When FeV3O8 in Amm2 is calculated with r2SCAN+U, the lowest optical vibration at Γ is 145 cm⁻¹.
We ran r2SCAN+rVV10 on Cd14GeTe16 in Pmm2 and found that its lowest optical vibration at Γ is 24 cm⁻¹ and its highest vibration at Γ, with the longitudinal shift is 236 cm⁻¹.
When ZnCa3Te4 in P-43m, No. 215 is calculated with r2SCAN+rVV10, the lowest optical vibration at Γ is 35 cm⁻¹, the highest vibration at Γ, with the longitudinal shift is 229 cm⁻¹ and the mean frequency of the polar vibrations is 169 cm⁻¹.